Computed values

Formula	Symmetry	Case	Theory	Remark	Result	experimental value
Hf4Ru3Zn	P4/mmm	-	r²SCAN	-	formation energy -0.7 eV per atom	-
In1 V5	Cmmm	-	r²SCAN	-	resistivity times mean free path along worst axis 33.6 ×10⁻¹⁶ Ω m²	-
Nb1 Ni1 Rb2 S4	Fddd	-	r²SCAN+rVV10	-	hole mass (along a) 10 m_e	-
Cu3 Se2 Ta1 Te2	Cmm2	calculated at 600 K	r²SCAN+rVV10	-	lattice thermal conductivity (a) 2.4 W/(m K); lattice thermal conductivity (b) 2.2 W/(m K); lattice thermal conductivity (c) 2.2 W/(m K)	-
Ba2 Ga3 Zn5	P$\bar{4}$m2	-	r²SCAN	-	colour CIELAB (L*) 80; colour CIELAB (a*) 1; colour CIELAB (b*) 0.00; colour CIELAB (C*) 1	-
Ag1 Cu1 O4 Pt1	Imma	-	r²SCAN	-	magnon bandwidth 190 meV	-
Cd3 Mg3 Rh2	P$\bar{6}$2m	-	r²SCAN	-	formation energy -0.3 eV per atom	-
R-3m SrCN2(11-20) on C2/m MgMoO4(010)	-	-	r²SCAN+rVV10 with HSE06 band edges	-	valence offset (film less substrate) 2.01 eV; conduction offset (film less substrate) 1.31 eV	-
SiAlO$_x$N$_y$ glass (Si:Al = 63:37, O:N = 63:37)	-	-	r²SCAN+rVV10	a learned potential made the glass	harmonic heat capacity (500 K) 0.980 J/(g K); harmonic heat capacity (600 K) 1.04 J/(g K)	-
LiCuPaTe3	Cmcm	-	HSE06	-	calculated band gap 0.9 eV	-
Sc3Au3Sb4	I-43d	-	r²SCAN	-	density 9.01 g/cm³; energy above competing phases 47 meV/atom; cohesive energy 3.94 eV/atom	-
Ca3 Ga2 P4	C2/c	-	DD-RSH-CAM with spin-orbit coupling	-	calculated excess of the least direct gap over the band gap by DD-RSH-CAM 0.09 eV	-
ZnInON	Pmc21	holes	r²SCAN+SOC	The undoped crystal's own electrons and holes change the coefficient by 10 μV/K or more up to 10¹⁸ per cm³ at 300 K, up to 10¹⁹ at 600 K and up to 10²⁰ at 900 K, and the second set's often at heavier doping and lower temperature too. Those values, of which some even have their sign reversed, hang on the gap, and on giving electrons and holes the same relaxation time. r2SCAN usually makes a gap too narrow. HSE06 gives these bands a gap of 1.10 eV	Seebeck coefficient at 600 K (doping 1e+18 per cm³) -99 μV/K; Seebeck coefficient at 600 K (doping 1e+19 per cm³) 137 μV/K; Seebeck coefficient at 600 K (doping 1e+20 per cm³) 298 μV/K; Seebeck coefficient at 600 K (doping 1e+21 per cm³) 135 μV/K	-
Cl8 Cr1 Cs5	Cmmm	-	r²SCAN+U+rVV10 shifted to the HSE06 gap	-	onset of direct absorption at 1 per μm 4.61 eV; calculated onset above band gap 0.35 eV; onset of direct absorption at 10 per μm 4.84 eV; direct absorption at 589 nm 0.00 per μm; efficiency of an ideal solar cell 0.5 μm thick by direct absorption 0.0 %	-
MnFe2	Cmcm	-	r²SCAN	-	absorption of a small sphere in water (400 to 700 nm) 17 μm²/μm³; absorption of a small sphere in water (700 to 1350 nm) 6.9 μm²/μm³	-
Co1 Ga2 Ni1	Fm$\bar{3}$m	hydrogen interstitial (H$_{i}$)	r²SCAN	-	binding energy of one added H atom -1.15 eV; volume that one added H atom takes up 3.6 Å³; change of the cell's net moment with one H atom added 0.28 μB	-
C1 Hf2 Sb1	R$\bar{3}$m	-	r²SCAN	-	permittivity at 633 nm (ε1) 1.1; permittivity at 633 nm (ε2) 13	-
Bi1 F1 O3 S1(010) surface	P2$_1$/m	10.6 Å slab	PBEsol	-	surface electron affinity 3.5 eV	-
Ag1 Y1 Zn1	P6$_3$/mmc	-	r²SCAN	-	calculated band gap 0.0 eV	-
B1 Ca1 Ga1 O4	Ccc2	-	r²SCAN	-	nearest neighbours (B–O) 1.36 Å; nearest neighbours (Ga–O) 1.81 Å; nearest neighbours (Ca–O) 2.31 Å	-
F1 O3 Se1 Tl1	P2$_1$/m	-	SevenNet-l3i5+D3(BJ) (machine-learned potential)	-	formation energy -1.0 eV per atom	-
Co1 Sb1 Y2	P2$_1$/m	-	r²SCAN	-	bulk modulus 72 GPa	-
Be1 H1 I1	Cmc2$_1$	-	r²SCAN+SOC	-	valence spin splitting 39 meV; conduction spin splitting 6 meV; conduction spin splitting coefficient α 0.21 eV Å	-
Pr2SiO4(CN2)	P-1	-	the Bethe-Salpeter equation for an X-ray absorption spectrum (on r²SCAN's bands)	at one of O's 4 sites	cross-section at the first peak of the O K edge by the Bethe-Salpeter equation 1.78 Mb	-
La6Si2Te3S	C2/m	-	r²SCAN+rVV10	-	interband ε2 (0.5 eV) 5.5; interband ε2 (0.75 eV) 3.5; interband ε2 (1 eV) 4.4; interband ε2 (1.25 eV) 8.2; interband ε2 (1.5 eV) 8.8; interband ε2 (2 eV) 6.2	-
Al2 Cu2 S1 Se1 Te2	C2	-	r²SCAN	-	volume 24 Å³ per atom	-
spinel MgV$_2$O$_4$	Fd$\bar{3}$m	-	r²SCAN	not the ground state; doubtful: the result may have an error that comes from the set-up or the analysis	lowest optical phonon at the zone centre (negative if imaginary) -1188 cm⁻¹	-
InSn2	I4/mmm	-	r²SCAN+SOC	-	volume 27 Å³ per atom	-
Sc2RhPd	P4/mmm	(110) surface, 4.5 Å film	HSE06	-	density of states within about 0.2 eV of the Fermi level 0.502 states/eV per atom	-
Sc2Ir3Si	R-3m	-	r²SCAN	-	wavelength (dip in reflectance) 570 nm; reflectance (dip in reflectance) 54 %	-
Au6 Ca1 Zn2	P6/mmm	-	r²SCAN	-	plasma frequency 6.25 eV; rms Fermi velocity 9.49 ×10⁵ m/s; resistivity times mean free path 12.8 ×10⁻¹⁶ Ω m²; lowest plasma frequency 5.79 eV; highest plasma frequency 7.08 eV; resistivity times mean free path along best axis 11.4 ×10⁻¹⁶ Ω m²	-
TiSi	I41/amd	-	r²SCAN	-	density 4.26 g/cm³; energy above competing phases 14 meV/atom; cohesive energy 5.46 eV/atom; states at Fermi level 0.37 per eV per atom	TiSi (Pnma): density 4.21 g/cm³ (X-ray)